First-principles data

When Ti₆IrBi₂ in P-62m, No. 189 is calculated with r2SCAN+SOC, the magnetic anisotropy constant is 1.15 MJ/m³ and the magnetic anisotropy energy is 0.41 meV per magnetic atom. When CrRhGa₂ in Fm-3m, No. 225 is calculated with r2SCAN meta-GGA, the plasma frequency is 4.31 eV, the rms Fermi velocity is 4.50 ×10⁵ m/s, the resistivity times mean free path is 15.9 ×10⁻¹⁶ Ω m² and the spin polarisation of current is 16 %. When glassy Si₀.₁₃B₀.₆₇₅N₀.₁₉₅:H (23 at.% H, 2.345 g/cc) is calculated with r2SCAN+rVV10 (remark: a learned potential made the glass), the electronic dielectric constant is 8.37 and the static dielectric constant is 11.9. When ZrTi₂In₄ in I4/mmm, No. 139 is calculated with r2SCAN meta-GGA, the electrons per atom (filled shells, Zr 4d) is 3.1, the band centre from the Fermi level (filled shells, Zr 4d) is -1.49 eV, the electrons per atom (filled shells, Ti 3d) is 2.9, the band centre from the Fermi level (filled shells, Ti 3d) is -1.39 eV, the electrons per atom (filled shells, In 5s) is 1.1 and the band centre from the Fermi level (filled shells, In 5s) is -6.26 eV. We ran r2SCAN meta-GGA on Zr₄CS in C2/m, No. 12 and found that its electrons per atom (filled shells, Zr 4d) is 3.0, its band centre from the Fermi level (filled shells, Zr 4d) is -2.07 eV, its electrons per atom (filled shells, C 2p) is 3.3, its band centre from the Fermi level (filled shells, C 2p) is -3.33 eV, its electrons per atom (filled shells, S 3p) is 4.4 and its band centre from the Fermi level (filled shells, S 3p) is -5.82 eV. We ran MACE-MPA-0 (machine-learned potential) on Ba₃SiSeS₃O in R3m, No. 160 and found that its bulk modulus is 40 GPa. We ran r2SCAN with HSE06 band edges on Cu on Zn's site in zinc-blende ZnSe in F-43m (remark: further charges may be stable) and found that its emission width at 300 K (electron capture at charge 0) is 0.26 eV. When Pnma Ca3AsN(110) on P-3m1 La2O3(0001) is calculated with r2SCAN+rVV10, the work of separation is 0.825 J/m², the shortest distance across is 2.27 Å and the interface dipole is -0.276 eV. When SrPd(PO4)2 in C2/c (at 300 K) is calculated with r2SCAN meta-GGA, the frequency below which heat is carried (50%) is 58 cm-1 and the frequency below which heat is carried (90%) is 272 cm-1. We ran SevenNet-0 (machine-learned potential) on Ba₂ScRuO₆ in R-3m, No. 166 (on the lattice of Ba2LaRuO6) and found that its lowest optical phonon at the zone centre (negative if imaginary) is -204.9 cm⁻¹. We ran HSE06 hybrid DFT on CuC4N10H10Br2 in P-1 and found that its theoretical least direct gap is 3.11 eV. When the Vac_Cu⁰ defect (11-fold site) in AgCu₅P in P4/mmm, No. 123 (28-atom cell) is calculated with r2SCAN meta-GGA, the density of states within about 0.4 eV of the Fermi level is 0.329 states/eV per atom. We ran r2SCAN+rVV10 on BaCaAs2 in P-6m2 (at 300 K) and found that its median free path (heat carriers) is 33 nm, its median speed (heat carriers) is 2.1 km/s and its median lifetime (heat carriers) is 14 ps. When SrIrGe₂ in R-3m, No. 166 (on the lattice of SrNiGe2) is calculated with r2SCAN meta-GGA, the density of states within about 0.2 eV of the Fermi level is 0.442 states/eV per atom, the mean Fermi velocity is 5.141 10⁵ m/s, the Drude plasma energy (mean over directions) is 4.394 eV, the Drude plasma energy (in the basal plane) is 5.200 eV, the Drude plasma energy (along c) is 1.958 eV and the resistivity times mean free path, ρλ (mean over directions) is 16.06 10⁻¹⁶ Ω m². When BaSr2Mn2O8 in R3m is calculated with HSE06 hybrid DFT, the net moment is 0.3 μB/atom. When Sr₃AlO₄F in I4/mcm, No. 140 is calculated with r2SCAN+U, scaled to measurement, the energy of Mn²⁺'s emission from r2SCAN+U is 1.85 eV.